Computed values

Within Meep, on r2SCAN+rVV10, orthorhombic Pt3 Te2 (Cmcm, No. 63) is found to have a WGP ER (λ = 365 nm) of 29.1 dB and a wire grid polarizer transmission (365 nm) of 66 %.